Computed values

| Formula | Symmetry | Method | Result |
|---|---|---|---|
| Sr₂CuO₂I | R3̄m, rhombohedral | PET-OMAD-S (machine-learned potential) | cell volume (hexagonal axes) 417.5 Å³; number of atoms in the cell 18; volume per atom 23.19 Å³ |
| Cs₂BaI₄ | C2/m, monoclinic | PBEsol | volume of the conventional unit cell (14 atoms) 700.7 Å³; volume per atom 50.05 Å³ |
| MnV2O7 | P63/m | r²SCAN+U | cell volume V 302.6 Å³; number of formula units Z 2 |
| defect chalcopyrite ZnGa₂Se₄ | - | HSE06+D3 | volume of the unit cell (Z = 2) 323.4 Å³ |
| Li₂ScBiTe₄ | P2/m, monoclinic | HSE06 | cell volume (8 atoms) 222.2 Å³ |
| Mo₃Rh₂Pt | P3m1, trigonal | r2SCAN | cell volume V 89.69 Å³; number of atoms in the cell 6 |
| Ti₃C | Immm, orthorhombic | MACE-MPA-0 (machine-learned potential) | unit cell volume (8 atoms) 113.6 Å³ |
| orthorhombic ZnSiN₂ | Pna2₁, orthorhombic | PBEsol | volume of the unit cell (Z = 4) 164.5 Å³ |
| TaNb₂C₃ | Immm, orthorhombic | PBE | unit-cell volume 134.9 Å³; number of formula units Z 2 |
| rock-salt SrPo | - | PBEsol | unit cell volume 308.7 Å³; number of atoms in the cell 8 |
| Ca2NF | P-3m1 | PET-MAD-S 1.6+D3(BJ) (machine-learned potential) | volume of the conventional unit cell (Z = 1) 61.23 Å³ |
| CaMgPt₂Al | I4̄m2, tetragonal | r²SCAN+SOC | unit cell volume 193.8 Å³; number of atoms in the cell 10 |